First-principles data

Q: What does MACE-MPA-0 (machine-learned potential) give for strontium bismuth oxide (Sr4Bi2O) (I4mm) (remark: doubtful)?
A: The volume of the conventional unit cell is 448.3 Å³ and the number of formula units Z is 2.

Q: What does rVV10 give for intermetallic Zr8Rh (I4/mmm)?
A: The volume of the conventional unit cell is 395.3 Å³ and the number of atoms in the cell is 18.

Q: What does r²SCAN give for samarium platinum silicide (SmPt2Si2) (P4/nmm)?
A: The volume of the conventional unit cell (10 atoms) is 174.9 Å³.

Q: What does r²SCAN give for β-MgH2 (Pa-3)?
A: The volume of the conventional unit cell is 109.7 Å³ and the number of formula units Z is 4.

Task: estimate the PBE+D3(BJ) result for ordered InSe0.5S0.5 (P-3m1).
Answer: volume of the conventional unit cell 221.0 Å³ and number of atoms in the cell 8

Q: What does PBEsol give for KNaPH (P3m1)?
A: The volume of the conventional unit cell (Z = 1) is 88.72 Å³.

Task: estimate the rev-vdW-DF2 result for lead palladium oxide (PbPdO2) (Imma).
Answer: volume of the conventional unit cell 244.8 Å³ and number of atoms in the cell 16

Task: estimate the r²SCAN result for Hg3Zn5S5Se3 (P3m1).
Answer: volume of the conventional unit cell 367.8 Å³ and number of formula units Z 1

Task: estimate the r²SCAN result for ThMgAsN (P3m1).
Answer: volume of the conventional unit cell 82.72 Å³ and number of atoms in the cell 4

Q: What does PBEsol give for indium gallium aluminum phosphide (InGa2Al2P5) (I-4m2)?
A: The volume of the conventional unit cell is 424.9 Å³ and the number of formula units Z is 2.

Task: estimate the r²SCAN+rVV10 result for BiBO3 (R-3c).
Answer: volume of the conventional unit cell (hexagonal axes) 387.3 Å³ and number of formula units Z 6

Q: What does r²SCAN give for manganese iron cobalt silicide (Mn4Fe4Co7Si5) (R3m)?
A: The volume of the conventional unit cell (hexagonal axes) is 656.4 Å³ and the number of formula units Z is 3.

Q: What does vdW-DF give for dhcp La (P63/mmc)?
A: The volume of the conventional unit cell is 156.5 Å³ and the number of atoms in the cell is 4.

Q: What does PBEsol give for intermetallic Hf2Zr2AuCu (C2/m)?
A: The volume of the conventional unit cell is 232.5 Å³, the number of atoms in the cell is 12 and the volume per atom is 19.37 Å³.

Q: What does MACE-MPA-0 (machine-learned potential) give for ordered Sc0.125Al0.875N (Cm)?
A: The volume of the conventional unit cell (32 atoms) is 355.0 Å³.

Task: estimate the LDA result for NaSbO3 (R3c).
Answer: volume of the conventional unit cell (hexagonal axes) 336.7 Å³, number of formula units Z 6 and volume per atom 11.22 Å³